First-principles data

Q: What does r2SCAN+rVV10 give for orthorhombic lithium indium ditelluride in #33?
A: The average QTAIM atomic volume of Li is 4.0 Å3, the average QTAIM atomic volume of In is 24.3 Å3 and the average QTAIM atomic volume of Te is 51.3 Å3.

Task: estimate the r2SCAN shifted to the HSE06 gap result for monoclinic CaBi2O5 in #15.
Answer: calculated absorption threshold measured from the band-gap energy 0.20 eV, photon energy hν at the 10 per micron onset of direct absorption 0.69 eV, coefficient of direct absorption for 589 nm light 15 per μm and theoretical maximum power conversion efficiency of a 0.5 μm thick solar cell from direct absorption 12.3 %

Task: estimate the DFT-r2SCAN result for a (02-21)-oriented surface of rhombohedral Ba4IrO6 in #167 (outermost layer half a plane of Ba2Ir, subsurface O).
Answer: surface energy per unit area 0.75 J m-2

Q: What does DFT-r2SCAN give for monoclinic Ca3Ac2PuN6 in #12?
A: The ΔEf is -1.20 eV per atom.

Q: What does PBEsol+DMFT at 600 K give for tetragonal NaBaNb2O6 in #123 (double counting: following, bands: pbesol, kelvin: 600)?
A: The DMFT magnetic-ion character of the band-edge states (lesser of the two edge values, 0 if there is no gap or a broad band defines it) is 0.00 %.

Q: What does DFT-r2SCAN give for orthorhombic CaCuP2 in #63?
A: The elastic constant C11 is 120 GPa, the elastic constant C12 is 57.0 GPa, the elastic constant C13 is 66.9 GPa, the elastic constant C22 is 184 GPa, the elastic constant C23 is 46.7 GPa and the elastic constant C33 is 133 GPa.

Task: estimate the r2SCAN+U result for tetragonal Cu2HgO4 in #88.
Answer: shear elastic modulus 43 GPa and Young modulus 118 GPa

Q: What does r2SCANh give for FeMoO3 in R-3?
A: The net magnetic moment μ is 0.00 μB per atom.

Task: estimate the DFT-r2SCAN result for CrMn4Ga in C2/m (remark: metallic, and in good metals electrons carry most of the heat).
Answer: bulk/shear modulus ratio 1.50, longitudinal acoustic velocity 5.00 km s⁻¹, transverse speed of sound 2.97 km s⁻¹, vm 3.29 km s⁻¹, Debye temp. 401 K and amorphous limit of the lattice thermal conductivity 1.0 W m-1 K-1

Task: estimate the EV93 result for tetragonal Al4BP5 in #119.
Answer: orientationally averaged effective hole mass (harmonic average) 0.394 m₀

Task: estimate the r2SCAN shifted to the HSE06 gap result for monoclinic Re3HS4 in #12.
Answer: calculated absorption threshold measured from the band-gap energy 0.46 eV, photon energy hν at the 10 per micron onset of direct absorption 2.85 eV, coefficient of direct absorption for 589 nm light 0.00 per μm and theoretical maximum power conversion efficiency of a 0.5 μm thick solar cell from direct absorption 11.0 %

Task: estimate the r2SCAN+rVV10 result for monoclinic PdRh2Te6 in #12.
Answer: volume-specific absorption cross-section σ_abs/V of a small sphere in H₂O (400–700 nm) 13 μm²/μm³ and volume-specific absorption cross-section σ_abs/V of a small sphere in H₂O (700–1350 nm) 4.5 μm²/μm³

Task: estimate the DFT-r2SCAN result for rhombohedral Ag7MgF12 in #148.
Answer: plasma frequency ωp 0.76 eV, root mean square (RMS) electron velocity on the Fermi surface 1.19 ×10⁵ m/s, product of electrical resistivity ρ and carrier mean free path λ 107 ×10⁻¹⁶ Ω m², plasma frequency along the direction where it is lowest 0.73 eV, maximum Drude plasma frequency 0.78 eV and ρλ product along the best axis 105 ×10⁻¹⁶ Ω m²

Task: estimate the TASK result for cubic silicon(IV) fluoride in #217.
Answer: calculated lowest direct band-gap energy E_dir 12.13 eV

Task: estimate the DFT-PBEsol result for monoclinic Mg2BeCd2HgSe6 in #6.
Answer: atomic volume 25.5 Å^3/atom

Task: estimate the r2SCAN+rVV10 with HSE06 band edges result for a Fe atom occupying a Ta lattice site (Fe(Ta)) in sulvanite-type copper tantalum telluride (in the growth that favours it most).
Answer: defect formation energy at the valence band maximum (q = +1) 0.08 eV, defect formation energy at the valence band maximum (q = 0) 0.43 eV, defect formation energy at the valence band maximum (q = -1) 1.21 eV and defect formation energy at the valence band maximum (q = -2) 2.43 eV